DFT results

formula & space group & theory & result \\
\hline
Y₄C₂Se & R3̄m, no. 166 & r2SCAN+rVV10 & cell volume (hexagonal axes) 453.8 Å³; number of formula units Z 3 \\
CsLiNb₂O₆ & P3̄, no. 147 & r²SCAN & cell volume 169.9 Å³; number of formula units Z 1; volume per atom 16.99 Å³ \\